DFT results

Crystal	Space group	Functional	Result
CaTa2O6	Pnma	r2SCAN	elastic compliance S11 at 0 K 4.59 1/TPa; elastic compliance S22 at 0 K 2.84 1/TPa; elastic compliance S33 at 0 K 5.97 1/TPa; elastic compliance S12 at 0 K -0.19 1/TPa; elastic compliance S13 at 0 K -2.18 1/TPa; elastic compliance S23 at 0 K -0.64 1/TPa
cinnabar-type HgSe	No. 154	r2SCAN+rVV10	(s11 + s12) at T = 0 K 26.3 1/TPa; elastic compliance S13 at 0 K -9.66 1/TPa; elastic compliance S33 at 0 K 26.5 1/TPa